| compound | symmetry | case | functional | remark | result |
|---|---|---|---|---|---|
| Cs2Rh2NiS4 | Cmme | -2.4% biaxial strain in the (001) plane, other dimensions held | DFT (r2SCAN) | - | strain energy per atom 7.942 meV per atom; mean biaxial stress (tension positive) -2.061 GPa |
| PdSn₄ | Ccce | ε_[100] = +2%, uniaxial | DFT (PBEsol) | - | strain energy per atom 2.789 meV per atom; uniaxial tensile stress (negative in compression) 1.703 GPa |
| zirconium germanate | Cmmm | ε_[100] = -0.75%, uniaxial | SevenNet-l3i5 (machine-learned potential) | - | strain energy per atom 0.615 meV per atom; uniaxial tensile stress (negative in compression) -2.278 GPa |
| In₆WO₁₂ | R3̄ | -3% (0001) biaxial strain | DFT (PBEsol) | - | strain energy per atom 18.83 meV per atom; mean biaxial stress (tension positive) -8.489 GPa |
| ordered Al₀.₂₅In₀.₇₅Br₃ | C2 | under biaxial strain of +2.4% in the (100) plane, other dimensions fixed | rev-vdW-DF2 | - | strain energy per atom 5.013 meV per atom; mean biaxial stress (tension positive) 1.151 GPa |
| AgGaSe₂O₈ | C2/m | ε_[001] = +2.4%, uniaxial | MACE-MPA-0 (machine-learned potential) | - | strain energy per atom 0.961 meV per atom; uniaxial tensile stress (negative in compression) 0.847 GPa |
| alpha-quartz germanium dioxide | P3₁21 | +3% (0001) biaxial strain | DFT (PBEsol) | - | strain energy per atom 4.891 meV per atom; mean biaxial stress (tension positive) 1.844 GPa |
| ScAgHfS4 | Imma | -3% uniaxial strain along [010], other dimensions held | DFT (PBEsol) | - | strain energy per atom 7.079 meV per atom; uniaxial tensile stress (negative in compression) -3.569 GPa |
| SrTiN2O8 | C2/c | -2.4% biaxial strain in the (100) plane | CHGNet 0.3.0+D3(BJ) (machine-learned potential) | - | strain energy per atom 6.032 meV per atom; mean biaxial stress (tension positive) -3.734 GPa |
| CoNiAgSb₄ | C2/m | +0.5% (010) biaxial strain | PET-OMat-S (machine-learned potential) | - | strain energy per atom 0.366 meV per atom; mean biaxial stress (tension positive) 0.536 GPa |
| Sr₂Cu₃O₅ | Immm | -0.75% (001) biaxial strain | PET-MAD-S 1.6 (machine-learned potential) | - | strain energy per atom 0.961 meV per atom; mean biaxial stress (tension positive) -1.708 GPa |
| GaAl₄N₂P₃ | R3m | +1.6% (101̄0) biaxial strain | BEEF-vdW | - | strain energy per atom 5.101 meV per atom; mean biaxial stress (tension positive) 3.063 GPa |
| hexagonal La2O3 | P-3m1 | +1% biaxial strain in the (11-20) plane | DFT (PBEsol) | - | strain energy per atom 1.339 meV per atom; mean biaxial stress (tension positive) 1.500 GPa |
| Li2MnSiSe4 | I-42m | +0.75% biaxial strain in the (001) plane | PET-OMat-S (machine-learned potential) | - | strain energy per atom 0.509 meV per atom; mean biaxial stress (tension positive) 0.460 GPa |
| HfZrTi2S8 | P3m1 | -3% uniaxial strain along [11-20], other dimensions held | DFT-LDA | - | strain energy per atom 8.438 meV per atom; uniaxial tensile stress (negative in compression) -4.756 GPa |
| Cs₂HfCl₄Br₂ | C2/m | +1% (100) biaxial strain | vdW-DF3-opt1 | - | strain energy per atom 0.622 meV per atom; mean biaxial stress (tension positive) 0.332 GPa |
| cubic mercury telluride | F4̄3m | uniaxially strained by +2% along [111], zero transverse strain | rev-vdW-DF2 | - | strain energy per atom 2.596 meV per atom; uniaxial tensile stress (negative in compression) 1.113 GPa |
| Co3Pd5 | P4/mmm | +1.5% biaxial strain in the (001) plane | PET-OMat-S (machine-learned potential) | - | strain energy per atom 3.729 meV per atom; mean biaxial stress (tension positive) 2.792 GPa |
| calcium zinc oxysulfide | P6₃mc | ε_[112̄0] = +0.75%, uniaxial | r2SCAN+D3(BJ) | - | strain energy per atom 0.315 meV per atom; uniaxial tensile stress (negative in compression) 0.791 GPa |
| CdAl₂SeTe₃ | P1 | uniaxially strained by +3% along [010], zero transverse strain | DFT (r2SCAN) | - | strain energy per atom 3.959 meV per atom; uniaxial tensile stress (negative in compression) 1.327 GPa |
| Cu₂CdSnSe₃Te | Cm | under biaxial strain of -1.5% in the (010) plane, other dimensions fixed | PET-OMAD-S+D3(BJ) (machine-learned potential) | - | strain energy per atom 5.059 meV per atom; mean biaxial stress (tension positive) -2.287 GPa |
| Al₂Se₅ | C2/m | ε_[010] = -1%, uniaxial | r2SCAN+rVV10 | - | strain energy per atom 0.779 meV per atom; uniaxial tensile stress (negative in compression) -0.956 GPa |
| MgPd₅Al₄ | P4/mmm | -1% (100) biaxial strain | OFR2 | doubtful | strain energy per atom 1.186 meV per atom |
| In₃GaP₃As | Pm | under biaxial strain of -2.25% in the (001) plane, other dimensions fixed | TM | - | strain energy per atom 13.34 meV per atom; mean biaxial stress (tension positive) -3.955 GPa |
| Sn₇Se₅Te₂ | R3̄m | strained +2.25% in shear between [112̄0] and [0001] | hybrid DFT (HSE06) | - | strain energy per atom 2.209 meV per atom; τ 1.094 GPa |
| Ca4As2BrI | R-3m | +3% shear strain between [11-20] and [1-100] | DFT (r2SCAN) | - | strain energy per atom 2.158 meV per atom; τ 0.777 GPa |
| zinc-blende beryllium sulfide | F4̄3m | +1% (110) biaxial strain | mBEEF | - | strain energy per atom 1.892 meV per atom; mean biaxial stress (tension positive) 2.241 GPa |
| C12H8AuN5O3 | C2 | -0.75% biaxial strain in the (001) plane | PET-OMat-S+D3(BJ) (machine-learned potential) | - | strain energy per atom 0.204 meV per atom; mean biaxial stress (tension positive) -0.303 GPa |
| GeSi2 | P-3m1 | +3% biaxial strain in the (0001) plane | DFT (PBEsol) | - | strain energy per atom 22.16 meV per atom; mean biaxial stress (tension positive) 5.456 GPa |
| ordered Cd₀.₇₅Zn₀.₂₅Te | Amm2 | ε_[100] = +3%, uniaxial | vdW-DF-C09 | - | strain energy per atom 3.164 meV per atom; uniaxial tensile stress (negative in compression) 1.067 GPa |
| half-Heusler ZrCoAs | - | -2.4% (001) biaxial strain | DFT (PBEsol) | - | strain energy per atom 20.42 meV per atom; mean biaxial stress (tension positive) -8.754 GPa |
| gamma-Ge3N4 | Fd-3m | +2% uniaxial strain along [001] | PET-OMAD-S (machine-learned potential) | - | strain energy per atom 3.357 meV per atom; uniaxial tensile stress (negative in compression) 5.412 GPa |